DFT results

formula & space group & method & remark & result \\
\hline
TaNb$_{3}$Mo$_{2}$C$_{3}$ & P3m1 & PBE & - & unit cell volume (9 atoms) 122.3 Å³ \\
BaZn$_{2}$F$_{6}$ & C2/m & r2SCAN & - & unit cell volume 286.2 Å³; number of atoms in the cell 18 \\
CoAu$_{3}$In$_{4}$ & P$\bar{3}$m1 & r2SCAN & - & unit cell volume 167.7 Å³; number of formula units Z 1; volume per atom 20.96 Å³ \\
MgAsP & C222 & MACE-MPA-0 (machine-learned potential) & - & unit cell volume (24 atoms) 546.8 Å³ \\
CdSe$_{3}$I$_{2}$ & P$\bar{1}$ & r2SCAN & - & unit cell volume 436.8 Å³; number of atoms in the cell 12 \\
PtHgBi2 & P4/mmm & r2SCAN+rVV10 & - & unit cell volume (4 atoms) 99.76 Å³ \\
GaAl$_{4}$P$_{5}$ & Imm2 & HSE06 & - & unit cell volume 410.6 Å³; number of formula units Z 2; volume per atom 20.53 Å³ \\
AcNiZn$_{2}$ & Cmcm & r2SCAN & - & unit cell volume 319.4 Å³; number of atoms in the cell 16 \\
GeO$_{2}$ & Cc & vdW-DF-cx & - & unit cell volume (Z = 8) 373.0 Å³ \\
LiPr$_{4}$CuO$_{8}$ & Cmmm & r2SCAN & - & unit cell volume 354.2 Å³; number of atoms in the cell 28 \\
GaGe$_{2}$SbTe$_{5}$ & P3m1 & LDA & - & unit cell volume (Z = 1) 243.3 Å³; volume per atom 27.03 Å³ \\
monoclinic NbTe$_{2}$ & C2/m & PBE+D3(BJ) & - & unit cell volume 445.2 Å³; number of formula units Z 6; volume per atom 24.73 Å³ \\
In$_{2}$Mg & I4/mcm & SevenNet-l3i5 (machine-learned potential) & - & unit cell volume (Z = 4) 306.8 Å³ \\
AgTi$_{3}$Se$_{6}$ & P$\bar{3}$m1 & LDA & - & unit cell volume 199.1 Å³; number of atoms in the cell 10; volume per atom 19.91 Å³ \\
Nb$_{4}$Fe$_{2}$Ge & P6/mmm & PBEsol & - & unit cell volume (Z = 3) 309.8 Å³; volume per atom 14.75 Å³ \\
In$_{5}$BiSb$_{3}$As & R3m & r2SCAN+rVV10 & - & unit cell volume (hexagonal axes, 30 atoms) 1018 Å³ \\
CsCl-type MgAu & - & optB88-vdW & - & unit cell volume 35.64 Å³; number of formula units Z 1; volume per atom 17.82 Å³ \\
HfZr$_{3}$Se$_{4}$H$_{8}$ & R3m & WC & - & unit cell volume (hexagonal axes) 574.2 Å³; number of formula units Z 3 \\
Y$_{2}$S$_{3}$ & C2/m & HSE06 & - & unit cell volume 517.2 Å³; number of formula units Z 4 \\
Co$_{2}$PtNi & C2/m & MACE-MPA-0 (machine-learned potential) & - & unit cell volume 99.12 Å³; number of atoms in the cell 8; volume per atom 12.39 Å³ \\
RbK2InCl4 & P2/m & LDA & - & unit cell volume 237.8 Å³; number of formula units Z 1 \\
Cs$_{2}$RbAsF$_{6}$ & Fm$\bar{3}$m & PET-MAD-S 1.6 (machine-learned potential) & - & unit cell volume 837.3 Å³; number of atoms in the cell 40; volume per atom 20.93 Å³ \\
Cs$_{2}$NaCrI$_{6}$ & P$\bar{3}$m1 & r2SCAN+U+rVV10 & - & unit cell volume (10 atoms) 406.3 Å³ \\
half-Heusler MnCoSb & F-43m & r2SCAN & - & unit cell volume 199.9 Å³; number of atoms in the cell 12; volume per atom 16.66 Å³ \\
8H-ZnS & - & r2SCAN & - & unit cell volume 312.8 Å³; number of atoms in the cell 16 \\
Li$_{3}$ScO$_{3}$ & R$\bar{3}$ & r2SCAN+rVV10 & - & unit cell volume (hexagonal axes) 397.7 Å³; number of formula units Z 6 \\
AlAgCu$_{2}$ & P2/m & PBE & - & unit cell volume 57.02 Å³; number of formula units Z 1; volume per atom 14.25 Å³ \\
Cu2CdO4 & I41/amd & r2SCAN+D4 & - & unit cell volume (Z = 4) 336.5 Å³ \\
Hf$_{2}$TiSSe$_{5}$ & P3m1 & HSE06+D3 & - & unit cell volume 216.4 Å³; number of formula units Z 1; volume per atom 24.05 Å³ \\
Ti$_{3}$Rh$_{6}$Fe$_{2}$Co & C2/m & PET-OMat-S (machine-learned potential) & - & unit cell volume (24 atoms) 328.9 Å³ \\
Mn$_{2}$ZnS$_{3}$ & Immm & PET-OMat-S (machine-learned potential) & not the ground state & unit cell volume (Z = 2) 205.9 Å³ \\
Ta7Mo & Cmmm & EAM (force field) & - & unit cell volume 282.6 Å³; number of atoms in the cell 16; volume per atom 17.66 Å³ \\